Simulation summary

DFT-PBEsol gives hexagonal TiZrCSe in P-6m2 a formation enthalpy of -1.2 eV per atom.

DFT-r2SCAN gives tetragonal InMgBa$_6$ in I4/mmm a formation enthalpy of -0.2 eV per atom.

DFT-PBEsol gives trigonal IrCuK$_2$H$_6$ in P-3m1 a formation enthalpy of -0.3 eV per atom.

DFT-r2SCAN predicts that SrCu2 in I41/amd has a formation enthalpy of 0.0 eV per atom.

PET-OMAD-S (machine-learned potential) predicts that hexagonal Al$_2$PtZr$_6$ in P-62m has a formation enthalpy of -0.5 eV per atom.

r2SCAN+rVV10 gives monoclinic ZnBiLaO$_4$ in P2$_1$ (no spin) a formation enthalpy of -2.1 eV per atom.

DFT-r2SCAN predicts that tetragonal Zn$_2$Pt$_9$Hf in P4/mmm has a formation enthalpy of -0.6 eV per atom.

DFT-r2SCAN predicts that monoclinic Sn$_4$Pd$_2$Ca$_3$ in C2/m has a formation enthalpy of -0.7 eV per atom.

DFT-r2SCAN predicts that hexagonal Ru$_3$Mo in P6$_3$/mmc has a formation enthalpy of -0.1 eV per atom.

DFT-r2SCAN predicts that monoclinic RhPtLi$_4$O$_6$ in C2 has a formation enthalpy of -1.5 eV per atom.

DFT-r2SCAN gives cubic Ni$_7$Cr in Fm-3m (remark: doubtful: it includes the strain energy of another functional's geometry) a formation enthalpy of 0.0 eV per atom.

r2SCAN+U predicts that rhombohedral SrFe$_3$C$_4$O$_{12}$ in R3 has a formation enthalpy of -1.8 eV per atom.

DFT-r2SCAN gives monoclinic Cu$_3$Ni$_2$Ti$_2$ in C2/m a formation enthalpy of -0.2 eV per atom.

r2SCAN+rVV10 gives InTi3Se6 in P-3m1 a formation enthalpy of -1.2 eV per atom.

DFT-r2SCAN predicts that cubic CuPtMo$_6$ in Pm-3 has a formation enthalpy of 0.0 eV per atom.

optB86b-vdW gives Cu2CdSiSTeSe2 in Cm (remark: doubtful: it includes the strain energy of another functional's geometry) a formation enthalpy of -0.3 eV per atom.

r2SCAN+rVV10 predicts that orthorhombic Ba4AsBr5 in Immm has a formation enthalpy of -2.2 eV per atom.

rev-vdW-DF2 predicts that cubic Zn$_2$Mg$_6$N in Fm-3m has a formation enthalpy of -0.3 eV per atom.

DFT-r2SCAN gives monoclinic RhInSrO$_4$ in P2$_1$/c a formation enthalpy of -1.9 eV per atom.

r2SCAN+rVV10 predicts that monoclinic Sc$_2$LaRb$_3$Se$_6$ in C2/m has a formation enthalpy of -1.9 eV per atom.

r2SCAN+rVV10 predicts that tetragonal Bi$_3$SnPt$_4$Sr$_2$ in P-4m2 has a formation enthalpy of -0.6 eV per atom.

optB86b-vdW predicts that GdFeO3-type TiYO$_3$ has a formation enthalpy of -3.4 eV per atom.

DFT-r2SCAN predicts that tetragonal Al$_2$YLaO$_6$ in P4/mmm (2 + 2 superlattice) has a formation enthalpy of -3.6 eV per atom.

DFT-HSE06 gives monoclinic AuCa$_2$P in P2$_1$/m a formation enthalpy of -1.0 eV per atom.